DFT results

Calculations on the 119Sn nuclear gamma resonance (NGR) spectrum of Sn4AlPt2 (R-3m) with r2SCAN meta-GGA yield a site-averaged isomer shift δ_IS (CaSnO3 or SnO2 reference) of 2.03 mm/s.